K2AuI4 [P4/mmm] by r2SCAN+rVV10 → cell volume 285.5 Å³, number of formula units Z 1, volume per atom 40.79 Å³
Ag2CrO4 [Pnma] by revTPSS → cell volume (Z = 4) 381.6 Å³, volume per atom 13.63 Å³
Ba2HgS5 [Pnma] by B3LYP → cell volume 960.0 Å³, number of atoms in the cell 32
Bi2GeSe4 [R3m] by r2SCAN+D4 → cell volume (hexagonal axes) 580.0 Å³, number of atoms in the cell 21